Calculated properties

DFT-r2SCAN predicts that ScIn(PO₄)₂ in No. 119 has a powder d_eff of 1.19 pm/V, a max. d_SHG (all polarizations parallel) of 1.63 pm/V and a Miller δ of 0.086 pm/V.
DFT-r2SCAN predicts that ordered MgSnAs₀.₅P₁.₅ in No. 5 has a powder d_eff of 53.7 pm/V, a max. d_SHG (all polarizations parallel) of 73.9 pm/V and a Miller δ of 0.130 pm/V.
DFT-r2SCAN predicts that ordered Mg₀.₅Zn₀.₅Se in No. 115 has a powder d_eff of 7.73 pm/V, a max. d_SHG (all polarizations parallel) of 10.6 pm/V and a Miller δ of 0.104 pm/V.
DFT-r2SCAN gives Te₂SO₇ in No. 31 a powder d_eff of 5.27 pm/V, a max. d_SHG (all polarizations parallel) of 9.08 pm/V and a Miller δ of 0.176 pm/V.
DFT-r2SCAN predicts that C2H9Ag2N2S3Sb in Pc has a powder d_eff of 4.77 pm/V, a max. d_SHG (all polarizations parallel) of 10.4 pm/V and a Miller δ of 0.088 pm/V.
DFT-r2SCAN predicts that RbZnP3O9 in R32 has a powder d_eff of 0.28 pm/V, a max. d_SHG (all polarizations parallel) of 0.41 pm/V and a Miller δ of 0.139 pm/V.
DFT-r2SCAN predicts that defect chalcopyrite CdAl₂Se₄ has a powder d_eff of 13.4 pm/V, a max. d_SHG (all polarizations parallel) of 18.4 pm/V and a Miller δ of 0.137 pm/V.
DFT-r2SCAN predicts that Mg2ZnTe3 in Cc has a powder d_eff of 16.4 pm/V, a max. d_SHG (all polarizations parallel) of 23.4 pm/V and a Miller δ of 0.152 pm/V.
DFT-r2SCAN predicts that Ca₂LaNbO₆ in No. 146 has a powder d_eff of 4.09 pm/V, a max. d_SHG (all polarizations parallel) of 7.57 pm/V and a Miller δ of 0.131 pm/V.
DFT-r2SCAN predicts that defect chalcopyrite HgGa₂Te₄ has a powder d_eff of 120 pm/V, a max. d_SHG (all polarizations parallel) of 164 pm/V and a Miller δ of 0.163 pm/V.
DFT-r2SCAN gives Au₂O₃ in No. 43 a powder d_eff of 7.07 pm/V, a max. d_SHG (all polarizations parallel) of 12.8 pm/V and a Miller δ of 0.021 pm/V.
DFT-r2SCAN gives AgCN in No. 160 a powder d_eff of 1.08 pm/V, a max. d_SHG (all polarizations parallel) of 1.46 pm/V and a Miller δ of 0.061 pm/V.
DFT-r2SCAN gives AlTa(PO₄)₂(SO₄) in No. 9 a powder d_eff of 1.49 pm/V, a max. d_SHG (all polarizations parallel) of 2.22 pm/V and a Miller δ of 0.246 pm/V.
DFT-r2SCAN gives Ba₄Ti₃O₁₀ in No. 42 a powder d_eff of 8.31 pm/V, a max. d_SHG (all polarizations parallel) of 12.9 pm/V and a Miller δ of 0.131 pm/V.
DFT-r2SCAN predicts that CsTbSiS4 in P212121 has a powder d_eff of 0.61 pm/V, a max. d_SHG (all polarizations parallel) of 0.83 pm/V and a Miller δ of 0.016 pm/V.
DFT-r2SCAN predicts that Sr₂ZnGe₂OS₆ in No. 113 has a powder d_eff of 0.52 pm/V, a max. d_SHG (all polarizations parallel) of 0.71 pm/V and a Miller δ of 0.012 pm/V.
DFT-r2SCAN gives ZnSO₄ in No. 216 a powder d_eff of 0.04 pm/V, a max. d_SHG (all polarizations parallel) of 0.06 pm/V, a refractive index of 1.412 and a Miller δ of 0.045 pm/V. Experimentally, ZnSO4 (Pnma) has a refractive index of 1.658 (298 K).
DFT-r2SCAN gives BaAg₂SnSe₃S in No. 1 a powder d_eff of 15.2 pm/V, a max. d_SHG (all polarizations parallel) of 23.7 pm/V and a Miller δ of 0.074 pm/V.
DFT-r2SCAN gives chalcopyrite CdSiAs₂ in No. 122 a powder d_eff of 110 pm/V, a max. d_SHG (all polarizations parallel) of 150 pm/V and a Miller δ of 0.097 pm/V.
DFT-r2SCAN predicts that Sr₂CuO₂Cl in No. 166 has a powder d_eff of 0.00 pm/V and a max. d_SHG (all polarizations parallel) of 0.00 pm/V.
DFT-r2SCAN predicts that Ti₃O₃N₂ in No. 8 has a powder d_eff of 16.1 pm/V, a max. d_SHG (all polarizations parallel) of 26.5 pm/V and a Miller δ of 0.049 pm/V.
DFT-r2SCAN gives K5Nb(CN)8 in I-4 a powder d_eff of 0.52 pm/V, a max. d_SHG (all polarizations parallel) of 0.71 pm/V and a Miller δ of 0.079 pm/V.
DFT-r2SCAN gives ZnBeSe₂ in No. 26 a powder d_eff of 6.47 pm/V, a max. d_SHG (all polarizations parallel) of 13.9 pm/V and a Miller δ of 0.054 pm/V.
DFT-r2SCAN gives Ga₄SnS₇ in No. 7 a powder d_eff of 7.02 pm/V, a max. d_SHG (all polarizations parallel) of 15.2 pm/V and a Miller δ of 0.074 pm/V.
DFT-r2SCAN predicts that Sr₂TaN₃ in No. 36 has a powder d_eff of 5.16 pm/V, a max. d_SHG (all polarizations parallel) of 11.1 pm/V and a Miller δ of 0.089 pm/V.
DFT-r2SCAN predicts that ordered Cd₀.₇₅Zn₀.₂₅S in No. 215 has a powder d_eff of 12.2 pm/V, a max. d_SHG (all polarizations parallel) of 16.6 pm/V, a refractive index of 2.347 and a Miller δ of 0.133 pm/V.
DFT-r2SCAN predicts that BaGe4O9 in P321 has a powder d_eff of 0.20 pm/V, a max. d_SHG (all polarizations parallel) of 0.29 pm/V and a Miller δ of 0.018 pm/V.